Calculated properties

monoclinic BaY(PO<sub>4</sub>)<sub>2</sub> [C2/m] / DFT-r2SCAN / hole eff. mass (a direction) 1.6 mₑ / b-axis hole effective mass 1.7 mₑ
Ca4Bi6O13 [Amm2] / DFT-r2SCAN (remark: signs depend on the cell's orientation) / ionic part of the EO coefficient r<sub>51</sub> -5.96 pm/V / ionic part of the EO coefficient r<sub>23</sub> -0.39 pm/V / ionic part of the EO coefficient r<sub>33</sub> -0.77 pm/V / ionic part of the EO coefficient r<sub>42</sub> 1.74 pm/V / ionic part of the EO coefficient r<sub>13</sub> -0.31 pm/V